DFT results

1. HfN$_6$Sc$_2$Zr$_3$ (space group No. 12): r²SCAN 3d-projected electron count per Sc site in the occupied bands 1.5, band center ε_3d − E$_F$ of occupied Sc states -4.17 eV, 5d-projected electron count per Hf site in the occupied bands 2.3, band center ε_5d − E$_F$ of occupied Hf states -4.71 eV, 4d-projected electron count per Zr site in the occupied bands 2.4, band center ε_4d − E$_F$ of occupied Zr states -4.28 eV
2. Al$_5$Ga$_2$InN$_8$ (space group No. 156), neutral vacant nitrogen site (site 7 of 8), simulation box of 64 atoms: r²SCAN total spin moment m$_s$ of the cell 1 Bohr magnetons, largest single-site spin moment (m$_{max}$) 0.056 Bohr magnetons
3. Nb$_2$NiS$_4$Se$_2$ (space group No. 12), conduction-band electrons: HSE06+SOC S at carrier concentration 1e+20 cm⁻³ and T = 600 K -5 μV/K
4. CaSe$_4$Tl$_2$U (space group No. 10): r²SCAN+rVV10 average net Bader charge per Tl atom 0.56 e, average net Bader charge per Ca atom 1.49 e, average net Bader charge per U atom 1.96 e, average net Bader charge per Se atom -1.14 e